{"compound": "LuMo2Ga4", "space_group": "I4/mmm", "method": "PBEsol with the coupling to phonons", "Sommerfeld coefficient γ [mJ/(mol K²)]": 11.70}